rhombohedral Pt2 Te3 [R-3m, no. 166] / PBE / theoretical density: 10.28 g/cm^3 / energy relative to competing phases: -3 meV/atom / cohesive energy of the solid: 4.04 eV/atom / D(E_F): 0.30 per eV per atom
orthorhombic Be1 C1 Ca1 [Pnma, no. 62] / a fit to the RPA's screening (on r²SCAN's bands) / range-separation parameter μ: 1.28 Å⁻¹
Ga5 In1 S1 Se3 Te2, 2D slab / PBEsol (remark: doubtful) / electron affinity (EA): 3.89 eV
rhombohedral Mn3 O6 W1 [R3, no. 146] / PBE / calculated band gap: 0.84 eV
trigonal B1 La1 O5 Si1 [P31, no. 144] / DD-r²SCANH with spin-orbit coupling / calculated band gap: 8.90 eV
hexagonal As1 K1 Mo2 Te1 [P-6m2, no. 187] / r²SCAN+rVV10 / elastic shear modulus: 13 GPa / modulus of elasticity: 35 GPa
CrVF4 [C2/m], transition: Néel / r²SCAN+rVV10 fit to orders / paramagnetic Curie temperature θ_p by total-energy mapping of magnetic orders: 12 K / magnon bandwidth W from a fit to the energies of magnetic configurations: 9 meV / spin-wave velocity (total-energy mapping): 1.2 km s⁻¹
cubic Pt3 Sb4 Zr3 [I-43d, no. 220] / r²SCAN / theoretical density: 10.60 g/cm^3 / cohesive energy of the solid: 5.34 eV/atom
rhombohedral Cs2AgSbI6 (caesium silver antimony iodide) [R-3, no. 148] / r²SCAN+rVV10, averaged at 300 K / mean hole effective mass m_h*: 0.34 m_e
Na2MoTcO6 [P21/c] / r²SCAN+rVV10 / largest atomic magnetic moment: 1.22 Bohr magnetons / saturation magnetic polarisation J_s: 0.00 T / Fermi-level spin polarization magnitude: 0.0 % / ferromagnetic stabilization energy relative to the lowest competing magnetic order: -193 meV per magnetic atom
Mg2AlCr3O8 [R-3m], double counting: following, kelvin: 600 / PBEsol+DMFT at 600 K, paramagnetic / DMFT band gap in the paramagnetic phase: 2.7 eV / largest screened local moment along one axis from paramagnetic DMFT: 2.9 Bohr magnetons / max. local √⟨m_z²⟩ (DMFT): 3.07 Bohr magnetons
cubic Br4 Na3 Rb1 [Pm-3m, no. 221] / PBEsol / CBM effective mass: 0.34 m_e
trigonal C2 Mo1 W1 [P-3m1, no. 164] / PBEsol (remark: without LO-TO splitting) / top zone-centre optical mode: 715 cm^-1
orthorhombic Mo1 N2 Ti3 [Imm2, no. 44], neutral interstitial B atom, under -3% of biaxial strain in the (001) plane ({001} on the underlying tetragonal axes), 30-atom cell, from the pure elements / PBE / E_form: -0.43 eV
hexagonal InGaO3 [P63/mmc, no. 194], -0.8% uniaxial strain along [0001] / HSE06@PBE / calculated minimum direct band gap: 3.401 eV; vs expt.: unstrained InGaO3 (β-Ga2O3 type, C2/m): band gap = 3.3 eV (approximate)
orthorhombic InI (indium monoiodide) [Cmcm, no. 63] / PBEsol / lowest Γ-point phonon frequency excluding acoustic modes (imaginary reported as negative): 24.65 cm^-1